Calculated properties

With HSE06 + spin-orbit coupling, we obtain for conduction electrons in Zr2InC MAX phase a Seebeck coefficient at 600 K (doping 1e+18 per cm³) of 2 μV/K, a Seebeck coefficient at 600 K (doping 1e+19 per cm³) of 2 μV/K and a Seebeck coefficient at 600 K (doping 1e+20 per cm³) of 2 μV/K.